1. La$_{2}$Cu$_{2}$O$_{2}$TeSe [P4mm]: GW (G0W0 from r2SCAN) Z(VBM) 0.75, QP renormalization factor Z$_{CBM}$ 0.79
2. Sr$_{6}$Cu$_{3}$N$_{5}$ [P4$_{2}$mc]: GW (G0W0 from r2SCAN) Z(VBM) 0.69, QP renormalization factor Z$_{CBM}$ 0.77
3. Ag$_{2}$ZnSiO$_{4}$ [Pc]: GW (G0W0 from r2SCAN) Z(VBM) 0.76, QP renormalization factor Z$_{CBM}$ 0.82
4. Sn$_{7}$GeO$_{16}$ [Immm]: GW (G0W0 from r2SCAN) Z(VBM) 0.77, QP renormalization factor Z$_{CBM}$ 0.84, calculated SOC-corrected band gap 3.33 eV